Computed values

ordered Mg0.2Cd0.8S (I-4), at a temperature of 300 K by r2SCAN+rVV10 => frequency below which heat is carried (50%) 29 cm-1, frequency below which heat is carried (90%) 48 cm-1
dysprosium molybdenum boride DyMoB4 (Pbam), at a temperature of 300 K by DFT (r2SCAN) => frequency below which heat is carried (50%) 76 cm-1, frequency below which heat is carried (90%) 135 cm-1
SiC (P63mc), at 600 K by DFT (r2SCAN) => frequency below which heat is carried (50%) 220 cm-1, frequency below which heat is carried (90%) 388 cm-1
strontium magnesium arsenide SrMg2As2 (P-3m1), at a temperature of 600 K by r2SCAN+rVV10 => frequency below which heat is carried (50%) 74 cm-1, frequency below which heat is carried (90%) 123 cm-1
copper gallium chromium sulfide CuGaCr4S8 (F-43m), at a temperature of 300 K by DFT (r2SCAN) => frequency below which heat is carried (50%) 50 cm-1, frequency below which heat is carried (90%) 135 cm-1
GeSiTe3 (P-31m), at a temperature of 600 K by r2SCAN+rVV10 => frequency below which heat is carried (50%) 33 cm-1, frequency below which heat is carried (90%) 71 cm-1
HfSeS (P3m1), at a temperature of 600 K by r2SCAN+rVV10 => frequency below which heat is carried (50%) 42 cm-1, frequency below which heat is carried (90%) 105 cm-1
BaGeTeO6 (P-6c2), at 300 K by DFT (r2SCAN) => frequency below which heat is carried (50%) 67 cm-1, frequency below which heat is carried (90%) 258 cm-1
Cd2GeAs4 (Pnma), at 600 K by DFT (r2SCAN) => frequency below which heat is carried (50%) 25 cm-1, frequency below which heat is carried (90%) 67 cm-1
anatase titania (I4_1/amd), at a temperature of 300 K by DFT (r2SCAN) => frequency below which heat is carried (50%) 100 cm-1, frequency below which heat is carried (90%) 304 cm-1
palladium selenide Pd17Se15 (Pm-3m), at a temperature of 300 K by DFT (r2SCAN) => frequency below which heat is carried (50%) 26 cm-1, frequency below which heat is carried (90%) 88 cm-1
MnNbO4 (C2/m), at 600 K by r2SCAN+U => frequency below which heat is carried (50%) 69 cm-1, frequency below which heat is carried (90%) 300 cm-1